TaMoReS6 in Cm | rev-vdW-DF2 | unit cell volume (18 atoms) 325.4 Å³ | volume per atom 18.08 Å³
Ti9O in C2/m | PBE | unit cell volume (Z = 2) 315.6 Å³
CeB2C2 in No. 55 | PBE | unit cell volume (20 atoms) 222.8 Å³ | volume per atom 11.14 Å³
CaO6 in No. 122 | r2SCAN | unit cell volume (28 atoms) 420.8 Å³ | volume per atom 15.03 Å³